| Compound | Symmetry | Method | Magnetic moment at the Eu site [μ_B] |
|---|---|---|---|
| Ba₂EuO₃Br | P4/nmm, No. 129 | r2SCAN | 5.89 |